According to r2SCAN + SOC, holes in the valence band of monoclinic CaYAgSe3 in P21/m, no. 11 (remark: The undoped crystal's own electrons and holes change the coefficient by 10 μV/K or more up to 10¹⁸ per cm³ at 900 K, and the second set's often at heavier doping and lower temperature too. Those values hang on the gap, and on giving electrons and holes the same relaxation time. r2SCAN usually makes a gap too narrow. HSE06 gives these bands a gap of 1.52 eV) has a Seebeck coefficient α for a doping density of 1e+18/cm³ at 300 K of 532 uV/K, a Seebeck coefficient α for a doping density of 1e+19/cm³ at 300 K of 336 uV/K, a Seebeck coefficient α for a doping density of 1e+20/cm³ at 300 K of 154 uV/K and a Seebeck coefficient α for a doping density of 1e+21/cm³ at 300 K of 18 uV/K.